Task: estimate the PBEsol+DMFT result for tetragonal Rh2CoSb.
Answer: linear specific heat coefficient γ 72.72 mJ/(mol K²)

Q: What does PBEsol+DMFT give for YNi2In (P63/mmc)?
A: The linear specific heat coefficient γ is 7.744 mJ/(mol K²).

Q: What does PBEsol+DMFT give for Ag2CoAl3 (P4/mmm)?
A: The linear specific heat coefficient γ is 11.118 mJ/(mol K²).

Task: estimate the PBEsol+DMFT result for TiFe3Cd2 (P4/mmm) (at the lattice parameters of TiFe3Al2).
Answer: linear specific heat coefficient γ 62.10 mJ/(mol K²)

Q: What does PBEsol+DMFT give for MgLaNi2Ga2 (P-3m1) (ε_biax = +2.4% in the (0001) plane, all other strains zero)?
A: The linear specific heat coefficient γ is 9.402 mJ/(mol K²).

Task: estimate the PBEsol+DMFT result for Fe3AlSi2 (P6/mmm).
Answer: linear specific heat coefficient γ 73.56 mJ/(mol K²)

Task: estimate the PBEsol+DMFT result for Co2TeSeS2 (Pm) (superlattice with 1/1 periodicity) (remark: doubtful: the result may owe much to the strain of another method's geometry).
Answer: linear specific heat coefficient γ 18.054 mJ/(mol K²)

Task: estimate the PBEsol+DMFT result for Sr2IrCoSi2 (P-4m2).
Answer: linear specific heat coefficient γ 7.116 mJ/(mol K²)

Q: What does PBEsol+DMFT give for a slab model of the (11-20) surface of Mn3N (approximately 8 Å thick, with Re on the outermost Mn sites)?
A: The linear specific heat coefficient γ is 11.284 mJ/(mol K²).

Task: estimate the PBEsol+DMFT result for Ti3SnN (Cmcm).
Answer: linear specific heat coefficient γ 9.555 mJ/(mol K²)

Q: What does PBEsol+DMFT give for VNi3 (I4/mmm) (at the lattice parameters of TaNi3)?
A: The linear specific heat coefficient γ is 9.248 mJ/(mol K²).

Task: estimate the PBEsol+DMFT result for Ti3Co5 (Cmmm) (-0.5% uniaxial strain parallel to [001]).
Answer: linear specific heat coefficient γ 20.128 mJ/(mol K²)

Task: estimate the PBEsol+DMFT result for Fe8S4TeSe3 (I4mm) (remark: doubtful: the result may have an error that comes from the set-up or the analysis).
Answer: linear specific heat coefficient γ 28.58 mJ/(mol K²)

Task: estimate the PBEsol+DMFT result for LaAgNiZn (R3m) (on the lattice of LaRhNiZn).
Answer: linear specific heat coefficient γ 6.748 mJ/(mol K²)

Q: What does PBEsol+DMFT give for LaRuNiP2 (I-4m2)?
A: The linear specific heat coefficient γ is 14.920 mJ/(mol K²).

Q: What does PBEsol+DMFT give for the (100) surface of ZrMn2P2 (I4/mmm) (7.6 Å slab)?
A: The linear specific heat coefficient γ is 39.605 mJ/(mol K²).

Q: What does PBEsol+DMFT give for a (11-20) film of ZrTa2WC4 (about 8 Å thick, with Nb for the outermost Ta)?
A: The linear specific heat coefficient γ is 8.040 mJ/(mol K²).

Task: estimate the PBEsol+DMFT result for Sb4CuNiC2S4 (Cm).
Answer: linear specific heat coefficient γ 13.70 mJ/(mol K²)

Task: estimate the PBEsol+DMFT result for Nb2Si3C5 (I-4m2).
Answer: linear specific heat coefficient γ 6.34 mJ/(mol K²)

Task: estimate the PBEsol+DMFT result for Y2Nb2CSi2 (C2/m).
Answer: linear specific heat coefficient γ 13.006 mJ/(mol K²)

Task: estimate the PBEsol+DMFT result for HfW2RuO8 (Cmm2).
Answer: linear specific heat coefficient γ 14.24 mJ/(mol K²)

Q: What does PBEsol+DMFT give for VHg (P21/m)?
A: The linear specific heat coefficient γ is 7.878 mJ/(mol K²).

Task: estimate the PBEsol+DMFT result for BaNbP2 (R-3m).
Answer: linear specific heat coefficient γ 8.636 mJ/(mol K²)

Q: What does PBEsol+DMFT give for NiCo2Al3 (I4/mmm)?
A: The linear specific heat coefficient γ is 14.682 mJ/(mol K²).

Task: estimate the PBEsol+DMFT result for Mo2Co5Rh (Amm2).
Answer: linear specific heat coefficient γ 33.840 mJ/(mol K²)

Task: estimate the PBEsol+DMFT result for Nb2Si (I4/mcm).
Answer: linear specific heat coefficient γ 4.887 mJ/(mol K²)

Q: What does PBEsol+DMFT give for TiNbCo2Pt2Al2 (C222)?
A: The linear specific heat coefficient γ is 33.184 mJ/(mol K²).

Task: estimate the PBEsol+DMFT result for CoCu3Au4In4 (P2/m).
Answer: linear specific heat coefficient γ 15.82 mJ/(mol K²)

Q: What does PBEsol+DMFT give for Co3Ni2Cu2 (R3m) (external pressure of 9 GPa)?
A: The linear specific heat coefficient γ is 92.05 mJ/(mol K²).

Q: What does PBEsol+DMFT give for C15 ZrCo2?
A: The linear specific heat coefficient γ is 13.239 mJ/(mol K²).

Task: estimate the PBEsol+DMFT result for SrNiSn (C2/m).
Answer: linear specific heat coefficient γ 5.310 mJ/(mol K²)

Task: estimate the PBEsol+DMFT result for BiTiO3 (R-3c).
Answer: linear specific heat coefficient γ 7.010 mJ/(mol K²)